Task: estimate the PBEsol+DMFT result for TaWMo2Co12 (space group P-6m2) ((0001) biaxial strain, ε = +1%).
Answer: Sommerfeld parameter γ 82.43 mJ/(mol K²)

Q: What does GGA-PBEsol give for MgCdV2O7 (space group C2)?
A: The macroscopic Grüneisen parameter at 300 K is 0.511, the Cp(300 K) is 206.1 J/(mol K) and the standard entropy at 298.15 K is 237.5 J/(mol K).

Task: estimate the r²SCAN result for WCrIr6 (space group P4/mmm).
Answer: energy above hull (E_hull) 2 meV per atom, E_coh 7.08 eV/atom, total DOS at the Fermi energy 0.55 per eV per atom, bare linear specific-heat coefficient γb 10.32 mJ/(mol K²), D_calc 20.32 g/cm³ and formation energy E_f calculated with spin–orbit coupling (SOC) -0.303 eV/atom

Q: What does r²SCAN give for Ir3B2 (space group Fdd2)?
A: The energy above hull (E_hull) is 31 meV per atom, the E_coh is 6.96 eV/atom, the total DOS at the Fermi energy is 0.57 per eV per atom, the bare linear specific-heat coefficient γb is 6.75 mJ/(mol K²), the D_calc is 16.73 g/cm³ and the formation energy E_f calculated with spin–orbit coupling (SOC) is -0.194 eV/atom.

Q: What does r²SCAN give for AgMnIn4S8 (space group R3m)?
A: The Cv (T = 50 K) is 98 J/(mol K), the Cv (T = 100 K) is 203 J/(mol K), the Cv (T = 200 K) is 295 J/(mol K), the Cv (T = 298 K) is 322 J/(mol K), the Cv (T = 600 K) is 342 J/(mol K) and the Cv (T = 1000 K) is 347 J/(mol K).

Task: estimate the r²SCAN result for Cu2InAlS4 (space group I-42m).
Answer: Cv (T = 50 K) 51.2 J/(mol K), Cv (T = 100 K) 101.6 J/(mol K), Cv (T = 200 K) 157.6 J/(mol K), Cv (T = 298 K) 177.6 J/(mol K), Cv (T = 600 K) 193.6 J/(mol K) and Cv (T = 1000 K) 197.6 J/(mol K)

Task: estimate the r²SCAN result for IrSe2 (space group Pnma).
Answer: energy above hull (E_hull) 33 meV per atom, E_coh 4.44 eV/atom, total DOS at the Fermi energy 0.25 per eV per atom, bare linear specific-heat coefficient γb 1.77 mJ/(mol K²), D_calc 9.75 g/cm³ and formation energy E_f calculated with spin–orbit coupling (SOC) -0.380 eV/atom

Q: What does r2SCAN+rVV10 give for BaLa5Se8 (space group I-4)?
A: The energy above hull (E_hull) is 7 meV per atom, the E_coh is 5.56 eV/atom, the total DOS at the Fermi energy is 0.65 per eV per atom, the bare linear specific-heat coefficient γb is 21.6 mJ/(mol K²) and the D_calc is 6.34 g/cm³.